NdPS (Pnma) | r2SCAN | highest phonon frequency: 434 cm-1 | mean phonon frequency: 208 cm-1 | Debye temperature of the mean phonon frequency: 400 K | widest phonon gap: 50 cm-1 | zero point energy: 38.8 meV/atom | isochoric specific heat at 298 K: 0.328 J/(g K)